DFT results

At the Boltzmann equation in r2SCAN+rVV10 level, orthorhombic AgMgGaTe3 (C2221) (temperature: 300) shows an average lattice thermal conductivity at 300 K (r2SCAN+rVV10) of 1.72 W/(m K), a r2SCAN BTE phonon thermal conductivity κph in the direction of poorest heat conduction at 300 K of 1.38 W/(m K), a κL,max/κL,min at 300 K (r2SCAN, BTE) of 1.41, a mean relative phonon linewidth at 300 K (BTE, r2SCAN) of 2.42 % and a wave-like tunneling fraction of the lattice thermal conductivity at 300 K from the Boltzmann transport equation with r2SCAN of 5.42 %.

At the Boltzmann equation in r2SCAN+rVV10 level, tetragonal Zr2Co2SnTe (P-4m2) (temperature: 300) shows an average lattice thermal conductivity at 300 K (r2SCAN+rVV10) of 20.5 W/(m K), a r2SCAN BTE phonon thermal conductivity κph in the direction of poorest heat conduction at 300 K of 20.36 W/(m K), a κL,max/κL,min at 300 K (r2SCAN, BTE) of 1.02, a mean relative phonon linewidth at 300 K (BTE, r2SCAN) of 0.48 % and a wave-like tunneling fraction of the lattice thermal conductivity at 300 K from the Boltzmann transport equation with r2SCAN of 0.89 %.

At the Boltzmann equation in r2SCAN+rVV10 level, cubic cadmium polonide (F-43m) (temperature: 300) (remark: without scattering by electrons) shows an average lattice thermal conductivity at 300 K (r2SCAN+rVV10) of 2.45 W/(m K), a r2SCAN BTE phonon thermal conductivity κph in the direction of poorest heat conduction at 300 K of 2.45 W/(m K) and a κL,max/κL,min at 300 K (r2SCAN, BTE) of 1.00.